| crystal | space group | case | functional | remark | result | measured |
|---|---|---|---|---|---|---|
| LaNiGa2 | Cmmm | - | DFT-r2SCAN | has imaginary modes; without LO-TO splitting | highest Γ-point phonon frequency 243 cm⁻¹ | - |
| Ta2VN3 | P-6m2 | neutral missing vanadium atom, 24-atom supercell | PBEsol+DMFT | - | maximum dynamically screened moment of a d shell in the paramagnetic state 0.431 Bohr magnetons; maximum instantaneous local moment of a d shell 1.712 Bohr magnetons | - |
| AgZn2BO4 | I-42m | p-type transport | r2SCAN + spin-orbit coupling | The undoped crystal's own electrons and holes change the coefficient by 10 μV/K or more up to 10¹⁹ per cm³ at 900 K, and the second set's often at heavier doping and lower temperature too. Those values hang on the gap, and on giving electrons and holes the same relaxation time. r2SCAN usually makes a gap too narrow. HSE06 gives these bands a gap of 2.09 eV | Seebeck coefficient S at T = 600 K and doping concentration 1e+18 cm⁻³ 776 μV/K; Seebeck coefficient S at T = 600 K and doping concentration 1e+19 cm⁻³ 580 μV/K; Seebeck coefficient S at T = 600 K and doping concentration 1e+20 cm⁻³ 382 μV/K; Seebeck coefficient S at T = 600 K and doping concentration 1e+21 cm⁻³ 191 μV/K | - |
| TcP4 | Pbca | - | DFT-r2SCAN | - | number of electrons in occupied 4d states per Tc atom 6.3; technetium 4d band centre (filled states only, valence band top at zero) -2.36 eV; number of electrons in occupied 3p states per P atom 3.4; phosphorus 3p band centre (filled states only, valence band top at zero) -4.80 eV | - |
| glassy Si0.63Y0.25Al0.12O1.815 | - | - | r2SCAN+rVV10 | a learned potential made the glass | gravimetric density 3.094 g/cm^3; elastic modulus (E) 80.0 GPa; mean cation coordination number 4.59; bond length averaged over all bonds 1.882 Å; E_form -3.21 eV atom⁻¹ | - |
| ZnHfN2 | P3m1 | - | AMSET without the carriers' screening of phonons (r2SCAN's bands fitted to HSE06's, with spin-orbit coupling) | - | Fröhlich scattering fraction for holes in the impurity-free crystal at 600 K 96 %; ratio of the maximum p-type power factor along the best axis to the worst-axis power factor at the same carrier concentration (AMSET, 600 K) 2.3; maximum p-type power factor along the best axis at 600 K from AMSET 10.3 μW/(cm K²); AMSET electrical conductivity at 600 K for a hole concentration of 10¹⁹ cm⁻³ 30 S/cm; μ_h (p = 10¹⁹ cm⁻³, 600 K, AMSET) 18 cm² V⁻¹ s⁻¹ | - |
| W5RuIr6 | Immm | - | DFT-r2SCAN | - | mean atomic volume 14.7 Å^3/atom | - |
| Rb2SrPa2O7 | I4/mmm | - | DFT-r2SCAN | - | computed band gap 3.56 eV | - |
| monoclinic Ga2O3 | - | +3% biaxial strain parallel to (010) | DFT-r2SCAN | - | average κ_L at room temperature 14.15 W/m·K; direction-averaged lattice contribution to the thermal conductivity at room temperature with every element isotopically pure 14.27 W/m·K | unstrained Ga2O3 (β, C2/m): thermal conductivity = 21 W/(m K) |
| zincite (ZnO) | - | S–N defect pair (S(O)–N(O)) | DFT-HSE06 | N_O–S_O(+4) may not be converged; N_O–S_O can rearrange into a lower defect; the host may rearrange around N_O(+3); the host may rearrange around S_O(+2) | E_bind (Fermi level at the valence band maximum, energy released on pairing) 0.74 eV | - |
| WMoS4 | Cmm2 | - | r2SCAN and r2SCAN+rVV10 | - | high-frequency dielectric constant 10.9; ε_0 − ε_∞ 0.07; refractive index n 3.31; n_max − n_min 1.420; sub-gap reflectivity R 0.287; electronic polarizability volume 20.2 Å³ per formula unit | - |
| CuGaSeS | I2_12_12_1 | substitutional Pr on the Cu site, under the most favorable growth conditions for the defect | r2SCAN with HSE06 band edges | further charges may be stable | defect formation enthalpy with the Fermi energy at midgap 2.88 eV | - |